r2SCAN predicts that rhombohedral UB₂C (#166) has a volume of the unit cell (hexagonal axes, 36 atoms) of 407.2 Å³.
PBEsol predicts that rhombohedral NaLiTa₂Se₆ (#155) has a cell volume (hexagonal axes) of 681.9 Å³ and a number of formula units Z of 3.
r2SCAN gives Ta7Nb12N20 (P63/mmc) a conventional cell volume (78 atoms) of 849.4 Å³ and a volume per atom of 10.89 Å³.
HSE06 gives trigonal MgHgTe₂ (#156) a volume of the conventional unit cell (8 atoms) of 276.7 Å³.
r2SCAN predicts that cubic TiNb₃N₄ (#221) has a conventional cell volume of 83.68 Å³ and a number of formula units Z of 1.
PBE+D3 predicts that anatase (titanium dioxide) has a volume of the unit cell of 137.3 Å³ and a number of formula units Z of 4.
LDA predicts that antifluorite sodium telluride has a unit cell volume (12 atoms) of 359.8 Å³.
LDA predicts that rock-salt yttrium monoselenide has a unit cell volume (8 atoms) of 180.1 Å³.